First-principles data

Crystal, Symmetry, Method, Result
PdHg, P63/mmc, r²SCAN, unit cell volume (Z = 2) 82.32 Å³
CsKAgInCl6, F-43m, LDA, unit-cell volume (Z = 4) 1063 Å³
HfTa2O6, P42/mnm, r²SCAN, unit cell volume 216.9 Å³; number of formula units Z 2
CsHgN3O6, R3, r²SCAN, "unit cell volume (hexagonal axes, 33 atoms) 511.8 Å³"
L12 triiron aluminide, -, r²SCAN, unit-cell volume (4 atoms) 48.35 Å³; volume per atom 12.09 Å³
Sr2SnTiO6, I4/m, r²SCAN, unit-cell volume 251.5 Å³; number of atoms in the cell 20; volume per atom 12.58 Å³
L12 TiZn3, Pm-3m, PBE, unit cell volume 60.16 Å³; number of atoms in the cell 4
CaVBr5Cl, P1, r2SCAN+rVV10, volume of the unit cell 235.9 Å³; number of atoms in the cell 8; volume per atom 29.49 Å³
PtNiGeSi, P4mm, PBE, cell volume V 56.78 Å³; number of atoms in the cell 4
osbornite (titanium nitride), -, LDA, unit cell volume (8 atoms) 73.03 Å³
NaSbO2 (sodium antimonite), C2/c, MACE-MPA-0+D3(BJ) (machine-learned potential), cell volume V 241.7 Å³; number of formula units Z 4; volume per atom 15.11 Å³
SrThF6, R-3, PBEsol, "volume of the conventional unit cell (hexagonal axes, Z = 3) 595.5 Å³; volume per atom 24.81 Å³"
Sc4Se3SCl4, Fmm2, SevenNet-l3i5+D3(BJ) (machine-learned potential), unit-cell volume 1139 Å³; number of formula units Z 4; volume per atom 23.73 Å³
Bi2GaSe4Cl, C2/m, r²SCAN, cell volume V (Z = 2) 424.8 Å³
CaY2TeSe3, Pm, PBEsol, volume of the unit cell 202.8 Å³; number of atoms in the cell 7
double perovskite BYNO, -, PET-OMAD-S (machine-learned potential), volume of the unit cell (Z = 4) 596.3 Å³; volume per atom 14.91 Å³
rock salt scandium monosulfide, Fm-3m, r²SCAN, conventional cell volume (8 atoms) 142.0 Å³
LiBaLaWO6, R3, r²SCAN, "volume of the unit cell (hexagonal axes, Z = 3) 390.0 Å³"
CuC4N3, Ima2, r2SCAN+rVV10, volume of the conventional unit cell 430.1 Å³; number of formula units Z 4
CaGe2Cl6, P21/c, r2SCAN+rVV10, unit-cell volume 490.1 Å³; number of atoms in the cell 18; volume per atom 27.23 Å³
TlSbS2 (thallium antimony sulfide), P-1, r2SCAN+rVV10, unit-cell volume (8 atoms) 214.2 Å³
Ti6FeTeS, P-6, PBEsol, unit cell volume 138.0 Å³; number of formula units Z 1; volume per atom 15.33 Å³
C5H16N2O10P2, P-1, CHGNet 0.3.0+D3(BJ) (machine-learned potential), conventional cell volume 599.5 Å³; number of formula units Z 2
Sc3Co2ZnIn3, P-62m, r²SCAN, unit cell volume 167.0 Å³; number of formula units Z 1
Sr2ZrTiN4, P4/nmm, HSEsol, unit cell volume 244.3 Å³; number of atoms in the cell 16
Cs2SnI3Br3, R3m, r2SCAN+rVV10, conventional cell volume (hexagonal axes) 1072 Å³; number of atoms in the cell 27; volume per atom 39.69 Å³
YAt3, Cmcm, rVV10, cell volume 641.7 Å³; number of atoms in the cell 16; volume per atom 40.11 Å³
Ag3Co5, Pmm2, PBEsol, unit-cell volume (8 atoms) 103.1 Å³; volume per atom 12.88 Å³
Rb2InBr5, P4/mmm, SevenNet-l3i5 (machine-learned potential), cell volume 332.6 Å³; number of atoms in the cell 8
Ta4W3, I4/mmm, MACE-MPA-0 (machine-learned potential), unit cell volume (Z = 2) 241.2 Å³; volume per atom 17.23 Å³
Pd6InSb, P-6m2, MACE-MPA-0 (machine-learned potential), unit cell volume (Z = 1) 132.6 Å³
Nb3V, Pmma, PBEsol, cell volume (Z = 2) 131.3 Å³; volume per atom 16.42 Å³